First-principles data

According to r2SCAN+U, Y₂VO₅ [C2/c] has a hole mass (along b) of 6.6 m_e, a hole mass (at 13° from the normal to the bc plane) of 8.8 m_e and a hole mass (at 13° from c) of 43 m_e.

At the r2SCAN level, Rh₂Ir [I4/mmm] shows a formation energy of -0.02 eV/atom.

According to r2SCAN, a (110)-oriented surface of CaAu₅Zn [I-4m2] (top layer CaAu₂, then Au) has a work function of 3.98 eV.

According to r2SCAN+rVV10, YSbTe [I4/mmm] has an interband ε2 (0.5 eV) of 11, an interband ε2 (0.75 eV) of 6.4, an interband ε2 (1 eV) of 15, an interband ε2 (1.25 eV) of 9.0, an interband ε2 (1.5 eV) of 7.9 and an interband ε2 (2 eV) of 6.1.